Calculated properties

Formula  Symmetry  Functional  Result
W₃Pd₂  I4/mmm  PBEsol+SOC  unit cell volume (Z = 2) 150.8 Å³
MoCu  P4/mmm  PBEsol  unit cell volume 26.66 Å³; number of formula units Z 1
Sn₂SSe  Pmn2₁  PBEsol  unit cell volume 198.5 Å³; number of formula units Z 2
HfTcSi₂  Pbam  r²SCAN  unit cell volume 734.9 Å³; number of formula units Z 12